Simulation summary

[GGA-PBE] ZrN [P63/mmc]: unit-cell volume (4 atoms) = 48.54 Å³, volume per atom = 12.14 Å³
[LDA] graphite (C) [P63/mmc]: unit-cell volume = 33.92 Å³, number of atoms in the cell = 4, volume per atom = 8.480 Å³
[r²SCAN] RbCdBiBr6 [P312]: unit-cell volume (9 atoms) = 349.0 Å³
[SCAN] Sr2InTaO6 [Fm-3m]: unit-cell volume (40 atoms) = 544.6 Å³
[r²SCAN] Bi-I: unit-cell volume (hexagonal axes) = 220.2 Å³, number of atoms in the cell = 6
[r²SCAN] PbAl4O7 [Pmn21]: unit-cell volume = 325.0 Å³, number of formula units Z = 2, volume per atom = 13.54 Å³
[r²SCAN] Ba2LaRuO6 [P-1] (remark: not the ground state): unit-cell volume = 156.9 Å³, number of atoms in the cell = 10
[HSE] SnGe3Se8 [C2]: unit-cell volume = 716.8 Å³, number of atoms in the cell = 24
[r2SCAN+rVV10] IrPSeS3 [C2/m]: unit-cell volume (Z = 4) = 499.0 Å³
[LDA] TiZnGa2 [P4/mmm]: unit-cell volume (Z = 1) = 56.40 Å³, volume per atom = 14.10 Å³
[GGA-PBEsol] CaIn2Se4 [I422]: unit-cell volume = 373.8 Å³, number of formula units Z = 2, volume per atom = 26.70 Å³
[GGA-PBEsol] Sc2AlN3 [C2/c]: unit-cell volume = 247.2 Å³, number of formula units Z = 4
[r²SCAN] FeCo2 [P-6m2]: unit-cell volume (Z = 2) = 66.71 Å³
[Stillinger-Weber (force field)] HgZnS2 [P3m1]: unit-cell volume (4 atoms) = 89.25 Å³
[GGA-PBEsol] Zr2Ti2BiSb [I4mm]: unit-cell volume (12 atoms) = 246.9 Å³, volume per atom = 20.57 Å³
[PET-OMAD-S (machine-learned potential)] SnGeO4 [I-4m2]: unit-cell volume = 145.7 Å³, number of formula units Z = 2
[r2SCAN+U] V2Si3O9 [P321]: unit-cell volume = 562.0 Å³, number of formula units Z = 3
[SevenNet-0 (machine-learned potential)] Nb2IrPd [P4/mmm]: unit-cell volume (4 atoms) = 65.45 Å³
[r²SCAN] YAu3Ga2 [C2/m]: unit-cell volume (Z = 4) = 453.8 Å³, volume per atom = 18.91 Å³
[GGA-PBEsol] Sr2CdPBi [P21/m]: unit-cell volume (Z = 2) = 318.0 Å³, volume per atom = 31.80 Å³
[r2SCAN+rVV10] K3H [P-3m1]: unit-cell volume (12 atoms) = 544.6 Å³
[r²SCAN] PbLu2O4 [Cmcm]: unit-cell volume (28 atoms) = 405.6 Å³
[WC] Ti [Fm-3m]: unit-cell volume = 66.90 Å³, number of atoms in the cell = 4
[HISS] CdHg4Se2Te3 [I-4m2]: unit-cell volume = 644.8 Å³, number of formula units Z = 2, volume per atom = 32.24 Å³
[SevenNet-l3i5 (machine-learned potential)] TiTaAl4 [Amm2]: unit-cell volume = 193.7 Å³, number of atoms in the cell = 12
[r2SCAN+rVV10] CsSc3S5 [C2/m]: unit-cell volume (36 atoms) = 849.6 Å³
[r²SCAN] MgSnN2 [Pmc21]: unit-cell volume (8 atoms) = 111.0 Å³
[r2SCAN+SOC] CaPtAs2O8 [C2/m]: unit-cell volume (Z = 2) = 311.9 Å³
[GGA-PBEsol] Pb2Zn2SeTe3 [P-4m2]: unit-cell volume (8 atoms) = 269.4 Å³
[r2SCAN+U] Cu3In2GaO6 [P63/mcm]: unit-cell volume (24 atoms) = 305.5 Å³, volume per atom = 12.73 Å³
[LDA] CuTe [P63/mmc]: unit-cell volume (Z = 6) = 278.9 Å³
[r²SCAN] Sr2Mg12Pt7 [P-6]: unit-cell volume (21 atoms) = 420.0 Å³